1. CuPtGaO4 [Imma], holes: r²SCAN with spin–orbit coupling (remark: The undoped crystal's own electrons and holes change the coefficient by 10 μV/K or more up to 10¹⁹ per cm³ at 600 K and up to 10²⁰ at 900 K, and the second set's often at heavier doping and lower temperature too. Those values, of which some even have their sign reversed, hang on the gap, and on giving electrons and holes the same relaxation time. r2SCAN usually makes a gap too narrow. HSE06 gives these bands a gap of 1.43 eV; The holes are so heavy that they may hop rather than move in bands, which the calculation assumes) Seebeck coefficient at 600 K (doping 1e+18 per cm³) -347 μV/K, Seebeck coefficient at 600 K (doping 1e+19 per cm³) 159 μV/K, Seebeck coefficient at 600 K (doping 1e+20 per cm³) 433 μV/K, Seebeck coefficient at 600 K (doping 1e+21 per cm³) 250 μV/K
2. SrMg(SO$_{4}$)$_{2}$ [No. 148], mobile electrons: HSE06 with spin–orbit coupling Seebeck coefficient at 600 K (doping 1e+18 per cm³) -487 μV/K, Seebeck coefficient at 600 K (doping 1e+19 per cm³) -292 μV/K, Seebeck coefficient at 600 K (doping 1e+20 per cm³) -119 μV/K
3. LiScO$_{2}$ (lithium scandate) [No. 141], p-type transport: r²SCAN with spin–orbit coupling Seebeck coefficient at 600 K (doping 1e+18 per cm³) 825 μV/K, Seebeck coefficient at 600 K (doping 1e+19 per cm³) 627 μV/K, Seebeck coefficient at 600 K (doping 1e+20 per cm³) 429 μV/K, Seebeck coefficient at 600 K (doping 1e+21 per cm³) 237 μV/K
4. bismuth palladium oxide Bi$_{2}$PdO$_{4}$ [No. 130], mobile electrons: r²SCAN with spin–orbit coupling (remark: The undoped crystal's own electrons and holes change the coefficient by 10 μV/K or more up to 10¹⁹ per cm³ at 300 K, up to 10²⁰ at 600 K and up to 10²⁰ at 900 K, and the second set's often at heavier doping and lower temperature too. Those values, of which some even have their sign reversed, hang on the gap, and on giving electrons and holes the same relaxation time. r2SCAN usually makes a gap too narrow. HSE06 gives these bands a gap of 1.43 eV) Seebeck coefficient at 600 K (doping 1e+19 per cm³) -43 μV/K, Seebeck coefficient at 600 K (doping 1e+20 per cm³) -190 μV/K, Seebeck coefficient at 600 K (doping 1e+21 per cm³) -73 μV/K